HSE06 run on amorphous La0.2Al0.2O0.6, C_i center, mean over sites (remark: this method failed its lab check; a learned potential made the glass) finished: defect U_eff, charge state -3 = -0.19 eV
HSE06 run on amorphous AlN, electrons trapped by the film itself, mean over sites (remark: this method failed its lab check in oxides; a learned potential made the glass) finished: defect U_eff, charge state -1 = -0.22 eV